Calculated properties

Cr6Ni6BaGeO18 (R-3, no. 148); HSE; calculated minimum direct energy gap 3.85 eV; density 5.93 g/cm³; signed distance to the hull of all other phases (positive above) 48 meV per atom
AlNaP (C2/m, no. 12); HSE; calculated minimum direct energy gap 1.90 eV; calculated electronic band gap E_g with SOC included 0.97 eV